Computed values

compound  space group  system  functional  remark  result
BaCaMg  I4mm  neutral V_Ba defect, 27-atom cell, from the pure elements  AM05  doubtful: it includes the strain energy of another functional's geometry  E_f 1.53 eV
C16H12N2O6Zn  P-1  -  r²SCAN+rVV10  -  N 2p orbital occupancy per atom 3.6; DOS-weighted average of E − E_VBM over occupied N 2p states -4.43 eV; H 1s orbital occupancy per atom 0.6; DOS-weighted average of E − E_VBM over occupied H 1s states -6.00 eV; Zn 3d orbital occupancy per atom 10; DOS-weighted average of E − E_VBM over occupied Zn 3d states -4.10 eV
LaZnSbO  P4/nmm  Mg_La defect, in the growth that favours it most  r²SCAN with HSE06 band edges  -  formation energy for EF in the middle of the band gap 1.21 eV
Mg3VRh4  P4/mmm  -  DFT-PBEsol  without LO-TO splitting  maximum zone-center phonon frequency (no LO-TO splitting) 363 cm⁻¹
anti-NiAs-type NbN  -  -  PBEsol+DMFT  -  maximum long-time d-shell magnetic moment in the paramagnetic phase 0.071 μ_B; largest instantaneous d-shell magnetic moment 1.565 μ_B; quasiparticle mass enhancement 1.074
La2PdPtAu  P21/m  -  DFT-r2SCAN  -  average QTAIM atomic volume of La 22.4 Å3; average QTAIM atomic volume of Pd 20.9 Å3; average QTAIM atomic volume of Pt 25.4 Å3; average QTAIM atomic volume of Au 29.7 Å3
ScCo4In  P6_3mc  -  DFT-r2SCAN  -  average QTAIM atomic volume of Sc 10.4 Å3; average QTAIM atomic volume of Co 13.7 Å3; average QTAIM atomic volume of In 17.8 Å3
AgScF4  Cmmm  -  DFT-r2SCAN  -  effective mass of holes in the a direction 1.4 m0; mh* along c 9.2 m0
Mo(110) on a N-terminated Ta2N(0001) (ε-Fe2N type) substrate  -  -  r²SCAN+rVV10  -  work of separation W_sep 4.08 J/m^2; work of adhesion (capped at twice the metal surface energy) 4.08 J/m^2; Young's contact angle 77.8 °; metal–substrate distance 1.31 angstrom
LiBePO4  I-4  -  r²SCAN + spin-orbit coupling  -  energy separation of the spin-split valence bands 5 meV; conduction-electron spin splitting 0.00 meV
YRuPdSi2  I-4m2  -  DFT-r2SCAN  -  zz component of the Pd electric-field-gradient tensor in its principal axis system 1.31 ×10²¹ V/m²; electric field gradient asymmetry η at the palladium nucleus 0.00; magnitude of the Pd quadrupole coupling constant 20.8 MHz; highest Pd NQR frequency 6.25 MHz; zz component of the Si electric-field-gradient tensor in its principal axis system -1.63 ×10²¹ V/m²; electric field gradient asymmetry η at the silicon nucleus 0.09
ScFe  Pm-3m  -  DFT-r2SCAN  -  average volume per atom 17.0 A^3/atom
2H delafossite CuInO2  -  -  DFT-r2SCAN  -  Cu 3d orbital occupancy per atom 9.6; DOS-weighted average of E − E_VBM over occupied Cu 3d states -1.19 eV; In 5s orbital occupancy per atom 0.6; DOS-weighted average of E − E_VBM over occupied In 5s states -6.63 eV; In 5p orbital occupancy per atom 0.8; DOS-weighted average of E − E_VBM over occupied In 5p states -4.81 eV
EuYTl2  P4/mmm  -  DFT-r2SCAN  -  Tl 6s orbital occupancy per atom 1.3; centroid of the occupied Tl 6s PDOS (EF = 0) -6.86 eV; Tl 6p orbital occupancy per atom 2.1; centroid of the occupied Tl 6p PDOS (EF = 0) -1.75 eV
Ni4RhCu4  I4/mmm  -  DFT-r2SCAN  -  plasma frequency 5.44 eV; square root of the mean-square Fermi velocity 3.74 ×10⁵ m/s; ρ0λ product 7.86 ×10⁻¹⁶ Ω m²; minimum plasma energy ħω_p 5.37 eV; maximum plasma energy ħω_p 5.59 eV; best-axis ρλ 7.03 ×10⁻¹⁶ Ω m²
TlBr3  R-3  -  r²SCAN+rVV10  -  zz component of the Tl electric-field-gradient tensor in its principal axis system 0.59 ×10²¹ V/m²; electric field gradient asymmetry η at the thallium nucleus 0.00; zz component of the Br electric-field-gradient tensor in its principal axis system -32.1 ×10²¹ V/m²; electric field gradient asymmetry η at the bromine nucleus 0.24; magnitude of the Br quadrupole coupling constant 240 MHz; highest Br NQR frequency 121 MHz
NbVFe  Amm2  -  DFT-r2SCAN  -  ρλ product along the least favorable axis 37.0 ×10⁻¹⁶ Ω m²
Sr2ZnAsP  Cmc2_1  -  r²SCAN+rVV10 and r²SCAN  signs depend on the cell's orientation  piezoelectric modulus e15 -0.10 C m⁻²; piezoelectric modulus e24 -0.68 C m⁻²; piezoelectric modulus e31 0.07 C m⁻²; piezoelectric modulus e32 -1.52 C m⁻²; piezoelectric modulus e33 0.96 C m⁻²
CaEuNCl  R3m  -  DFT-r2SCAN  -  electron eff. mass (ab plane) 0.69 m0; c-axis electron effective mass 1.1 m0
VFeNiGa  I-4m2  -  DFT-r2SCAN  -  DOS(EF) 0.64 per eV per atom
Ti2MnAl  P4/mmm  -  DFT-r2SCAN  -  magnitude of the Mn quadrupole coupling constant 15.5 MHz; highest Mn NQR frequency 4.65 MHz; zz component of the Al electric-field-gradient tensor in its principal axis system -0.39 ×10²¹ V/m²; electric field gradient asymmetry η at the aluminum nucleus 0.00; magnitude of the Al quadrupole coupling constant 1.39 MHz; highest Al NQR frequency 0.418 MHz
BaSrPd2In4  Amm2  -  DFT-r2SCAN  -  resistivity at 300 K with current parallel to a 25 μΩ-cm; 300 K resistivity in the b direction 26 μΩ-cm; c-axis resistivity at 300 K 30 μΩ-cm
Ba3ZnNb2O9  P-3m1  K on Ba's site, site 2d at 1/3 2/3 0.34, in the growth that favours it most  r²SCAN with HSE06 band edges  -  formation energy at the VBM for charge state +1 1.02 eV; formation energy at the VBM for charge state -1 2.18 eV
VNi12Ga3  P4/mmm  -  DFT-r2SCAN  -  saturation magnetization 0.13 T; spin polarization at the Fermi level -66 %